According to WC, Al2 Cu2 O6 Sr1 (I4/mcm, no. 140) has a cell volume (Z = 4) of 592.0 Å³.
According to PBEsol, Ca1 Sc1 Zn4 (F-43m, no. 216) has a cell volume of 419.5 Å³ and a number of formula units Z of 4.